Simulation summary

Within r2SCAN+U, Ni5O8 in Imm2 is found to have an energy above the convex hull of 114 meV atom⁻¹ and a volumetric mass density of 5.34 g/cm3. Within r2SCAN+rVV10, monoclinic C10H12CuN2O8S2 in P2_1/c is found to have an energy above the convex hull of 223 meV atom⁻¹, a crystal binding energy relative to isolated atoms of 4.72 eV per atom and a volumetric mass density of 2.03 g/cm3. hexagonal Ca1 O9 P3 Tl1 in P-6c2 was studied in r2SCAN meta-GGA, where its energy above the convex hull equals 0.0 meV atom⁻¹, its crystal binding energy relative to isolated atoms equals 5.31 eV per atom, its volumetric mass density equals 3.69 g/cm3 and its spin-orbit-corrected formation energy per atom equals -2.449 eV per atom. When Ba1 O4 W1 (I41/a) is measured, the formation enthalpy is -2.947 eV/atom (298 K). When Ba1 O4 W1 (tetragonal, I41/a) is measured, the density is 6.4 g/cm³. monoclinic Ba1 O4 W1 in P2_1/c was studied in r2SCAN meta-GGA, where its energy above the convex hull equals 35 meV atom⁻¹, its crystal binding energy relative to isolated atoms equals 6.40 eV per atom, its volumetric mass density equals 7.18 g/cm3 and its spin-orbit-corrected formation energy per atom equals -2.831 eV per atom. Within r2SCAN+rVV10, monoclinic Ce1 Cs1 S4 Sn1 in P2_1/m is found to have an energy above the convex hull of 20 meV atom⁻¹, a crystal binding energy relative to isolated atoms of 4.45 eV per atom, a volumetric mass density of 4.10 g/cm3 and a spin-orbit-corrected formation energy per atom of -1.460 eV per atom. In experiments on Ag1 S2 Sb1 (miargyrite, C2/c), the density is 5.25 g/cm³. In experiments on Ag1 S2 Sb1 (phase not stated), the formation enthalpy is -103 kJ/mol (298 K, EMF). Within r2SCAN meta-GGA, monoclinic Ag1 S2 Sb1 in P2/c is found to have an energy above the convex hull of 32 meV atom⁻¹, a crystal binding energy relative to isolated atoms of 3.06 eV per atom, a volumetric mass density of 5.45 g/cm3 and a spin-orbit-corrected formation energy per atom of -0.225 eV per atom. Within r2SCAN meta-GGA, monoclinic Ca1 Np4 O12 in C2/m is found to have an energy above the convex hull of 66 meV atom⁻¹, a crystal binding energy relative to isolated atoms of 6.30 eV per atom, a volumetric mass density of 7.09 g/cm3 and a spin-orbit-corrected formation energy per atom of -3.193 eV per atom. Within r2SCAN+rVV10, hexagonal Mo1 S1 Te1 in P6_3mc is found to have an energy above the convex hull of 55 meV atom⁻¹, a crystal binding energy relative to isolated atoms of 4.45 eV per atom, a volumetric mass density of 6.63 g/cm3 and a spin-orbit-corrected formation energy per atom of -0.588 eV per atom. monoclinic As2 Ba1 Cs2 O6 in C2/m was studied in r2SCAN meta-GGA, where its energy above the convex hull equals 41 meV atom⁻¹, its crystal binding energy relative to isolated atoms equals 4.38 eV per atom and its volumetric mass density equals 4.64 g/cm3. Within r2SCAN+rVV10, C22H40N4 in P-1 is found to have an energy above the convex hull of 94 meV atom⁻¹, a crystal binding energy relative to isolated atoms of 4.41 eV per atom and a volumetric mass density of 1.17 g/cm3. Experiment gives Sr2LaSbO6 (Fm-3m) a density of 5.91 g/cm³ (cubic). Sr2LaSbO6 in Fm-3m was studied in r2SCAN meta-GGA, where its energy above the convex hull equals 104 meV atom⁻¹, its crystal binding energy relative to isolated atoms equals 5.46 eV per atom, its volumetric mass density equals 5.62 g/cm3 and its spin-orbit-corrected formation energy per atom equals -2.744 eV per atom. rhombohedral K4 Pu3 S8 Sb1 in R-3m was studied in r2SCAN+rVV10, where its energy above the convex hull equals 6 meV atom⁻¹, its crystal binding energy relative to isolated atoms equals 4.33 eV per atom, its volumetric mass density equals 4.96 g/cm3 and its spin-orbit-corrected formation energy per atom equals -1.675 eV per atom.